r²SCAN+rVV10 with HSE06 band edges predicts that the rhombohedral RbSmO2 (0001)/hexagonal MoTe2 (0001) interface (remark: 4f levels left out) has a valence offset (film less substrate) of 0.297 eV and a conduction offset (film less substrate) of 3.97 eV.